* TaPtAl (space group F-43m, #216), p-type conduction: HSE06 + SOC max. power factor/τ (T = 300 K) 27 ×10¹⁰ W/(m K² s), max. power factor/τ (T = 600 K) 55 ×10¹⁰ W/(m K² s), max. power factor/τ (T = 900 K) 81 ×10¹⁰ W/(m K² s)
* Ca4Sb2Te (space group I-42d), holes: HSE06 + SOC maximum PF/τ at room temperature with a Seebeck coefficient of at least 100 μV/K in magnitude 3.3 ×10¹⁰ W/(m K² s)
* BiRhSe (space group P213), electrons: HSE06 + SOC max. power factor/τ (T = 300 K) 18 ×10¹⁰ W/(m K² s), max. power factor/τ (T = 600 K) 53 ×10¹⁰ W/(m K² s), max. power factor/τ (T = 900 K) 87 ×10¹⁰ W/(m K² s)
* delafossite AgAlO2 (space group R-3m, #166), p-type conduction: HSE06 + SOC max. power factor/τ (T = 300 K) 59 ×10¹⁰ W/(m K² s), max. power factor/τ (T = 600 K) 100 ×10¹⁰ W/(m K² s), max. power factor/τ (T = 900 K) 130 ×10¹⁰ W/(m K² s)